Calculations on rhombohedral YAg3Te3 in R-3 with r²SCAN+rVV10 yield an electron density of states mass of 0.40 m_e, an effective density of conduction states at 300 K of 6.3e+18 per cm³, a distance to the next conduction band of 0.42 eV, a hole mass of 0.43 m_e, a hole density of states mass of 0.89 m_e and an effective density of valence states at 300 K of 2.1e+19 per cm³.

Calculations on Ni3MoO4(TeO3)2 in P212121 with r²SCAN+U yield an electron density of states mass of 8.8 m_e, an effective density of conduction states at 300 K of 6.6e+20 per cm³, a distance to the next conduction band of its spin of 0.00 eV, a hole mass of 31 m_e, a hole density of states mass of 13 m_e and an effective density of valence states at 300 K of 1.2e+21 per cm³.

Calculations on hexagonal GaVO3 in P6_3/mmc with r²SCAN+U yield an electron density of states mass of 2.5 m_e, an effective density of conduction states at 300 K of 9.9e+19 per cm³, a distance to the next conduction band of its spin of 0.15 eV, a distance to the conduction bottom of the other spin of 0.56 eV, a hole mass of 4.1 m_e and a hole density of states mass of 8.3 m_e.

Calculations on cubic ZnCr2O4 in Fd-3m with r²SCAN+U yield an electron density of states mass of 1.2 m_e, an effective density of conduction states at 300 K of 3.3e+19 per cm³, a distance to the next conduction band of its spin of 0.05 eV, a hole mass of 3.9 m_e, a hole density of states mass of 4.7 m_e and an effective density of valence states at 300 K of 2.6e+20 per cm³.

With r²SCAN+rVV10, we obtain for orthorhombic BaMg2ZnSe4 in Cmcm an electron density of states mass of 0.63 m_e, an effective density of conduction states at 300 K of 1.3e+19 per cm³, a distance to the next conduction band of 0.10 eV, a hole mass of 0.71 m_e, a hole density of states mass of 0.98 m_e and an effective density of valence states at 300 K of 2.4e+19 per cm³.

With r²SCAN+U, we obtain for Li5Co2MnO8 in P1 an electron density of states mass of 28 m_e, an effective density of conduction states at 300 K of 3.6e+21 per cm³, a distance to the next conduction band of its spin of 0.27 eV, a hole mass of 10 m_e, a hole density of states mass of 13 m_e and an effective density of valence states at 300 K of 1.2e+21 per cm³.

Calculations on triclinic TlPuH2Cl8 in P-1 with r²SCAN+rVV10 yield an electron density of states mass of 22 m_e, an effective density of conduction states at 300 K of 2.5e+21 per cm³, a distance to the next conduction band of its spin of 0.15 eV, a distance to the conduction bottom of the other spin of 0.56 eV, a hole mass of 1.5 m_e and a hole density of states mass of 1.9 m_e.

With r²SCAN+rVV10, we obtain for K3MnSc3Se8 in R-3m an electron density of states mass of 0.93 m_e, an effective density of conduction states at 300 K of 2.3e+19 per cm³, a distance to the next conduction band of its spin of 0.34 eV, a hole mass of 0.61 m_e, a hole density of states mass of 1.5 m_e and an effective density of valence states at 300 K of 4.4e+19 per cm³.

Calculations on KBaYBr6 in P-31c with r²SCAN+rVV10 yield an electron density of states mass of 6.4 m_e, an effective density of conduction states at 300 K of 4e+20 per cm³, a distance to the next conduction band of 0.00 eV, a hole mass of 2.7 m_e, a hole density of states mass of 3.4 m_e and an effective density of valence states at 300 K of 1.6e+20 per cm³.

Calculations on triclinic CsWH2Cl8 in P-1 with r²SCAN+U+rVV10 yield an electron density of states mass of 7.1 m_e, an effective density of conduction states at 300 K of 4.7e+20 per cm³, a distance to the next conduction band of its spin of 0.02 eV, a hole mass of 12 m_e, a hole density of states mass of 7.8 m_e and an effective density of valence states at 300 K of 5.5e+20 per cm³.

With r²SCAN, we obtain for Li4Tb3TmSe8 in R-3m an electron density of states mass of 0.79 m_e, an effective density of conduction states at 300 K of 1.8e+19 per cm³, a distance to the next conduction band of 0.02 eV, a hole mass of 0.77 m_e, a hole density of states mass of 2.1 m_e and an effective density of valence states at 300 K of 7.8e+19 per cm³.

With r²SCAN+rVV10, we obtain for orthorhombic Rb2U2S5 in Cmce an electron density of states mass of 6.5 m_e, an effective density of conduction states at 300 K of 4.2e+20 per cm³, a distance to the next conduction band of its spin of 0.02 eV, a hole mass of 11 m_e, a hole density of states mass of 7.4 m_e and an effective density of valence states at 300 K of 5.1e+20 per cm³.

Calculations on orthorhombic Co3B7O13Br in F222 with r²SCAN+U yield an electron density of states mass of 25 m_e, an effective density of conduction states at 300 K of 3.1e+21 per cm³, a distance to the next conduction band of its spin of 0.01 eV, a hole mass of 9.6 m_e, a hole density of states mass of 8.8 m_e and an effective density of valence states at 300 K of 6.6e+20 per cm³.

With r²SCAN+rVV10, we obtain for monoclinic CsTcHCl6 in Cm an electron density of states mass of 9.4 m_e, an effective density of conduction states at 300 K of 7.2e+20 per cm³, a distance to the next conduction band of its spin of 0.08 eV, a hole mass of 6.3 m_e, a hole density of states mass of 9.6 m_e and an effective density of valence states at 300 K of 7.4e+20 per cm³.

Calculations on rhombohedral CaIn2HfO6 in R3 with r²SCAN yield an electron density of states mass of 0.37 m_e, an effective density of conduction states at 300 K of 5.7e+18 per cm³, a distance to the next conduction band of 2.56 eV, a hole mass of 5.5 m_e, a hole density of states mass of 19 m_e and an effective density of valence states at 300 K of 2.1e+21 per cm³.

Calculations on monoclinic BaSrCuO3 in C2/m with r²SCAN yield an electron density of states mass of 8.6 m_e, an effective density of conduction states at 300 K of 6.4e+20 per cm³, a distance to the next conduction band of its spin of 0.00 eV, a hole mass of 0.77 m_e, a hole density of states mass of 5.9 m_e and an effective density of valence states at 300 K of 3.6e+20 per cm³.

Calculations on poitevinite (CuSO4·H2O) with r²SCAN yield an electron density of states mass of 17 m_e, an effective density of conduction states at 300 K of 1.7e+21 per cm³, a distance to the next conduction band of its spin of 0.07 eV, a hole mass of 22 m_e, a hole density of states mass of 13 m_e and an effective density of valence states at 300 K of 1.2e+21 per cm³.

Calculations on tetragonal Cs2SrBr2Cl2 in I4/mmm with r²SCAN+rVV10 yield an electron density of states mass of 0.40 m_e, an effective density of conduction states at 300 K of 6.4e+18 per cm³, a distance to the next conduction band of 0.55 eV, a hole mass of 4.8 m_e, a hole density of states mass of 8.4 m_e and an effective density of valence states at 300 K of 6.1e+20 per cm³.

Calculations on KCr(CO3)2 in R-3 with r²SCAN+U yield an electron density of states mass of 7.5 m_e, an effective density of conduction states at 300 K of 5.1e+20 per cm³, a distance to the next conduction band of its spin of 0.33 eV, a distance to the conduction bottom of the other spin of 0.69 eV, a hole mass of 6.2 m_e and a hole density of states mass of 13 m_e.

Calculations on monoclinic Li3In(AsO4)2 in C2/m with r²SCAN yield an electron density of states mass of 0.46 m_e, an effective density of conduction states at 300 K of 7.8e+18 per cm³, a distance to the next conduction band of 2.39 eV, a hole mass of 2.7 m_e, a hole density of states mass of 7.0 m_e and an effective density of valence states at 300 K of 4.7e+20 per cm³.

Calculations on trigonal CeCuSbH in P3m1 with r²SCAN yield an electron density of states mass of 8.3 m_e, an effective density of conduction states at 300 K of 6e+20 per cm³, a distance to the next conduction band of its spin of 0.01 eV, a hole mass of 2.0 m_e, a hole density of states mass of 3.3 m_e and an effective density of valence states at 300 K of 1.5e+20 per cm³.

With r²SCAN+rVV10, we obtain for rhombohedral La7CoCl12 in R-3 an electron density of states mass of 13 m_e, an effective density of conduction states at 300 K of 1.2e+21 per cm³, a distance to the next conduction band of 0.00 eV, a hole mass of 3.1 m_e, a hole density of states mass of 7.3 m_e and an effective density of valence states at 300 K of 4.9e+20 per cm³.

With r²SCAN, we obtain for orthorhombic AcScO3 in Imma an electron density of states mass of 1.2 m_e, an effective density of conduction states at 300 K of 3.4e+19 per cm³, a distance to the next conduction band of 0.15 eV, a hole mass of 1.5 m_e, a hole density of states mass of 1.5 m_e and an effective density of valence states at 300 K of 4.8e+19 per cm³.

With r²SCAN+U, we obtain for orthorhombic Fe3(BO3)2 in Pnnm an electron density of states mass of 1.2 m_e, an effective density of conduction states at 300 K of 3.3e+19 per cm³, a distance to the next conduction band of its spin of 0.57 eV, a hole mass of 13 m_e, a hole density of states mass of 9.3 m_e and an effective density of valence states at 300 K of 7.1e+20 per cm³.